Calculated properties

1. ZrRhIn5 [P4/mmm]: r2SCAN meta-GGA (remark: metallic, and in good metals electrons carry most of the heat) electronic thermal conductivity κe at room temperature estimated using the Wiedemann-Franz law 36 W m⁻¹ K⁻¹, bulk-to-shear modulus ratio 2.40, longitudinal sound velocity 4.17 km/s, transverse sound velocity 2.15 km/s, vm 2.41 km/s, TD 258 K, glass limit of κ_lat 0.61 W m⁻¹ K⁻¹
2. SrSi6 [Cmcm]: r2SCAN meta-GGA (remark: metallic, and in good metals electrons carry most of the heat) electronic thermal conductivity κe at room temperature estimated using the Wiedemann-Franz law 33 W m⁻¹ K⁻¹, bulk-to-shear modulus ratio 1.47, longitudinal sound velocity 7.02 km/s, transverse sound velocity 4.19 km/s, vm 4.64 km/s, TD 515 K, glass limit of κ_lat 1.2 W m⁻¹ K⁻¹
3. Ir2PdZn4 [I4/mmm]: r2SCAN meta-GGA (remark: metallic, and in good metals electrons carry most of the heat) electronic thermal conductivity κe at room temperature estimated using the Wiedemann-Franz law 110 W m⁻¹ K⁻¹, bulk-to-shear modulus ratio 2.25, longitudinal sound velocity 4.80 km/s, transverse sound velocity 2.54 km/s, vm 2.83 km/s, TD 342 K, glass limit of κ_lat 0.90 W m⁻¹ K⁻¹
4. Y4GeSiS2 [I-4m2]: r2SCAN meta-GGA (remark: metallic, and in good metals electrons carry most of the heat) electronic thermal conductivity at room temperature from the Wiedemann–Franz law (PBEsol) 22 W m⁻¹ K⁻¹, bulk-to-shear modulus ratio 1.43, longitudinal sound velocity 5.73 km/s, transverse sound velocity 3.45 km/s, vm 3.81 km/s, TD 397 K, glass limit of κ_lat 0.86 W m⁻¹ K⁻¹
5. HfRh4Zn2In [P4/mmm]: r2SCAN meta-GGA (remark: metallic, and in good metals electrons carry most of the heat) electronic thermal conductivity κe at room temperature estimated using the Wiedemann-Franz law 97 W m⁻¹ K⁻¹, bulk-to-shear modulus ratio 2.36, longitudinal sound velocity 5.08 km/s, transverse sound velocity 2.64 km/s, vm 2.96 km/s, TD 357 K, glass limit of κ_lat 0.95 W m⁻¹ K⁻¹
6. NiAs-type CuSn, at T = 300 K: r2SCAN meta-GGA (remark: metallic, and in good metals electrons carry most of the heat; the lattice part leaves out scattering by electrons, so may be too high) electronic thermal conductivity κe at room temperature estimated using the Wiedemann-Franz law 120 W m⁻¹ K⁻¹, κph 4.5 W m⁻¹ K⁻¹, κL (isotopically pure) 4.5 W m⁻¹ K⁻¹, phonon thermal conductivity κph in grains of size 100 nm 3.1 W m⁻¹ K⁻¹, phonon thermal diffusivity 2.1 mm²/s, isochoric heat capacity per unit volume 2.15 MJ/(m³ K), heat-capacity-weighted anharmonic linewidth (% of frequency) 2.5
7. cubic Laves phase EuIr2: r2SCAN meta-GGA (remark: metallic, and in good metals electrons carry most of the heat) electronic thermal conductivity at room temperature from the Wiedemann–Franz law (PBEsol) 12 W m⁻¹ K⁻¹, bulk-to-shear modulus ratio 2.69, longitudinal sound velocity 4.12 km/s, transverse sound velocity 2.05 km/s, vm 2.30 km/s, TD 260 K, glass limit of κ_lat 0.66 W m⁻¹ K⁻¹
8. ScZrRuRh [P4mm]: r2SCAN meta-GGA (remark: metallic, and in good metals electrons carry most of the heat) electronic thermal conductivity κe at room temperature estimated using the Wiedemann-Franz law 62 W m⁻¹ K⁻¹, bulk-to-shear modulus ratio 2.35, longitudinal sound velocity 5.60 km/s, transverse sound velocity 2.92 km/s, vm 3.26 km/s, TD 378 K, glass limit of κ_lat 0.96 W m⁻¹ K⁻¹
9. ErCoC2 [Amm2]: r2SCAN meta-GGA (remark: metallic, and in good metals electrons carry most of the heat) electronic thermal conductivity κe at room temperature estimated using the Wiedemann-Franz law 14 W m⁻¹ K⁻¹, bulk-to-shear modulus ratio 1.75, longitudinal sound velocity 6.06 km/s, transverse sound velocity 3.45 km/s, vm 3.84 km/s, TD 505 K, glass limit of κ_lat 1.4 W m⁻¹ K⁻¹
10. Ca3Pd7Zn2 [R-3m]: r2SCAN meta-GGA (remark: metallic, and in good metals electrons carry most of the heat) electronic thermal conductivity κe at room temperature estimated using the Wiedemann-Franz law 42 W m⁻¹ K⁻¹, bulk-to-shear modulus ratio 2.65, longitudinal sound velocity 4.60 km/s, transverse sound velocity 2.30 km/s, vm 2.58 km/s, TD 292 K, glass limit of κ_lat 0.74 W m⁻¹ K⁻¹
11. PdPtGe [P63mc]: r2SCAN meta-GGA (remark: metallic, and in good metals electrons carry most of the heat) electronic thermal conductivity κe at room temperature estimated using the Wiedemann-Franz law 100 W m⁻¹ K⁻¹, bulk-to-shear modulus ratio 3.14, longitudinal sound velocity 4.27 km/s, transverse sound velocity 2.02 km/s, vm 2.27 km/s, TD 268 K, glass limit of κ_lat 0.73 W m⁻¹ K⁻¹
12. CaAuIn2 [Cmcm]: r2SCAN meta-GGA (remark: metallic, and in good metals electrons carry most of the heat) electronic thermal conductivity κe at room temperature estimated using the Wiedemann-Franz law 48 W m⁻¹ K⁻¹, bulk-to-shear modulus ratio 1.85, longitudinal sound velocity 3.66 km/s, transverse sound velocity 2.05 km/s, vm 2.28 km/s, TD 237 K, glass limit of κ_lat 0.52 W m⁻¹ K⁻¹
13. RuCu2Al3 [P4/mmm]: r2SCAN meta-GGA (remark: metallic, and in good metals electrons carry most of the heat) electronic thermal conductivity κe at room temperature estimated using the Wiedemann-Franz law 110 W m⁻¹ K⁻¹, bulk-to-shear modulus ratio 1.73, longitudinal sound velocity 6.57 km/s, transverse sound velocity 3.75 km/s, vm 4.17 km/s, TD 526 K, glass limit of κ_lat 1.4 W m⁻¹ K⁻¹
14. YHfAu4 [P4/mmm]: r2SCAN meta-GGA (remark: metallic, and in good metals electrons carry most of the heat) electronic thermal conductivity κe at room temperature estimated using the Wiedemann-Franz law 40 W m⁻¹ K⁻¹, bulk-to-shear modulus ratio 2.71, longitudinal sound velocity 3.72 km/s, transverse sound velocity 1.85 km/s, vm 2.08 km/s, TD 230 K, glass limit of κ_lat 0.57 W m⁻¹ K⁻¹
15. Zr3O [P6322]: r2SCAN meta-GGA (remark: metallic, and in good metals electrons carry most of the heat) electronic thermal conductivity κe at room temperature estimated using the Wiedemann-Franz law 6.6 W m⁻¹ K⁻¹, bulk-to-shear modulus ratio 2.30, longitudinal sound velocity 5.77 km/s, transverse sound velocity 3.02 km/s, vm 3.38 km/s, TD 384 K, glass limit of κ_lat 0.96 W m⁻¹ K⁻¹